1. Al₂Be₁₅P₃₂Si₁₅ in P4̄, #81: LAK D_calc 2.42 g/cm³, formation energy ΔEcp relative to the most competing phases 14 meV atom⁻¹
2. 1L-PtS₂ supported on HfN(100): r2SCAN+rVV10 (remark: the sheet didn't stay whole) unrelaxed work of adhesion 2.662 J m-2, vertical distance between the monolayer and the surface 2.543 Å, work function Φ of the contact 2.253 eV, E_vac(with sheet) − E_vac(without sheet) 2.926 eV
3. O₇Sc₂Ti₂ in C2/m, #12, electrons: r2SCAN+SOC absolute Seebeck coefficient S(T = 600 K) at doping level N = 1e+18 cm⁻³ -815 uV/K, absolute Seebeck coefficient S(T = 600 K) at doping level N = 1e+19 cm⁻³ -617 uV/K, absolute Seebeck coefficient S(T = 600 K) at doping level N = 1e+20 cm⁻³ -419 uV/K, absolute Seebeck coefficient S(T = 600 K) at doping level N = 1e+21 cm⁻³ -223 uV/K
4. Ni₃Pd₂ in R3̄m, #166: r²SCAN relative change in magnetic moment per unit volumetric strain, (dM/M)/(dV/V) 0.69, bulk modulus 186 GPa
5. orthorhombic InLiS₂, holes: r2SCAN+SOC absolute Seebeck coefficient S(T = 600 K) at doping level N = 1e+18 cm⁻³ 714 uV/K, absolute Seebeck coefficient S(T = 600 K) at doping level N = 1e+19 cm⁻³ 516 uV/K, absolute Seebeck coefficient S(T = 600 K) at doping level N = 1e+20 cm⁻³ 321 uV/K, absolute Seebeck coefficient S(T = 600 K) at doping level N = 1e+21 cm⁻³ 144 uV/K
6. L10 FePd in P4/mmm: r²SCAN average interband ε₂ between 800 and 2500 nm 19
7. MnTiV in Imma, #74: r²SCAN shortest V–Mn bond length 2.47 Å, shortest Ti–Mn bond length 2.85 Å
8. ordered Cs₂Li₂CuGaSe₂.₅S₁.₅ in C2, #5: DD-RSH-CAM with spin-orbit coupling theoretical band-gap energy 4.06 eV
9. baddeleyite-structured HfO₂(001)–In(101) interface: r2SCAN+rVV10 with HSE06 band edges n-SBH 1.38 eV
10. Ag₂NbS₆V₂ in P1̄, #2: r²SCAN mean V spin moment together with the spin it induces in its surroundings 2.08 Bohr magnetons
11. Eu₂In in Pnma, #62, (001) slab, outermost layer Eu, subsurface In: r²SCAN scalar surface stress ½ Tr f (positive if tensile) 0.5 N/m
12. N₂WZn in P6₃/mmc, #194, (101̄0)-plane biaxial strain: -2.25%, cell clamped out of plane: r²SCAN energy difference ΔE with respect to the unstrained lattice 23.06 meV atom⁻¹, average in-plane stress (tensile positive) -17.41 GPa
13. In6PoO12 in R-3: r2SCAN shifted to the HSE06 gap ordinary-ray index of refraction at a wavelength of 589 nm 2.29, index of refraction along c at a wavelength of 589 nm 2.23
14. amorphous In56Zn23Sn21 oxide: r2SCAN+rVV10 (remark: a learned potential made the glass) material density 6.643 g/cm³, Young's modulus of elasticity 108.564 GPa, ⟨CN_cation⟩ 5.381, mean nearest-neighbour bond distance 2.109 Å, formation energy E_f -1.728 eV per atom
15. BaLa₄Y₄ in I4/mmm, #139: HSE06 enthalpy of formation 0.11 eV per atom
16. Cs2TiPo3O12 in R-3m: r²SCAN electron band mass 0.47 m0